First-principles data

Sb2RuFeO6 in Cm by MACE-MPA-0 (machine-learned potential) (remark: doubtful: it relaxed to a cell whose proportions differ from the given one's by over 8%) → bulk modulus 72 GPa
rock-salt AgCl by rSCAN → computed smallest direct gap 3.469 eV [experiment: smallest direct gap = 5.15 eV]
CaLaCrSnO6 in Pc by HSE06 hybrid DFT → computed least direct gap 3.93 eV, computed band gap with spin-orbit coupling 3.91 eV
tetragonal MnCu2GeS4 in I-42m, (001)-plane biaxial strain: +2% by r2SCAN meta-GGA → strain normal to the (001) plane -2.559 %